First-principles data

According to PBE+D3(BJ), trigonal W3TaS4Se4 in P3m1 has a unit cell volume of 227.0 Å³, a number of formula units Z of 1 and a volume per atom of 18.92 Å³.

According to PET-OMat-S (machine-learned potential), hexagonal MnFeSb in P-62m has a unit cell volume of 142.0 Å³, a number of atoms in the cell of 9 and a volume per atom of 15.78 Å³.

According to DFT (r2SCAN), cubic ZrSb in Fm-3m has a unit cell volume of 199.7 Å³ and a number of atoms in the cell of 8.

According to DFT (LDA), tetragonal TiTaAl6 in P4/mmm has a unit cell volume of 122.1 Å³, a number of atoms in the cell of 8 and a volume per atom of 15.26 Å³.

According to vdW-DF-cx, tetragonal Ta2NbPd in P4/mmm has a unit cell volume of 67.28 Å³, a number of atoms in the cell of 4 and a volume per atom of 16.82 Å³.

At the r2SCAN+D3(BJ) level, cubic Si5C3 in P-43m shows a unit cell volume of 99.09 Å³ and a number of formula units Z of 1.

According to r2SCAN+rVV10, K2Te in Fm-3m has a unit cell volume of 537.3 Å³ and a number of formula units Z of 4.

At the PET-MAD-S 1.6 (machine-learned potential) level, SnSi5 in P3m1 shows a unit cell volume of 134.2 Å³, a number of atoms in the cell of 6 and a volume per atom of 22.36 Å³.

According to DFT (PBEsol), Co4Cu3 in I4/mmm has a unit cell volume of 151.1 Å³ and a number of formula units Z of 2.

At the DFT (PBEsol) level, Ga2Al4P3Bi3 in P-4m2 shows a unit cell volume (Z = 1) of 306.0 Å³ and a volume per atom of 25.50 Å³.

According to DFT (r2SCAN), cubic Ba3SrPo4 in Pm-3m has a unit cell volume of 361.2 Å³ and a number of formula units Z of 1.

At the DFT (r2SCAN) level, tetragonal HfTaCu in P4/mmm shows a unit cell volume of 104.0 Å³ and a number of formula units Z of 2.

At the DFT (r2SCAN) level, monoclinic V5C2 in C2/c shows a unit cell volume of 296.2 Å³ and a number of formula units Z of 4.

At the GFN1-xTB (tight binding) level, tetragonal ordered In0.6Ga0.4As in I-4m2 shows a unit cell volume of 514.0 Å³ and a number of atoms in the cell of 20.

At the DFT (PBEsol) level, orthorhombic Mn2CoPt2Ni3 in Amm2 shows a unit cell volume of 192.8 Å³ and a number of formula units Z of 2.

According to MS2, cubic Sb (elemental antimony) in Fm-3m has a unit cell volume (4 atoms) of 103.4 Å³.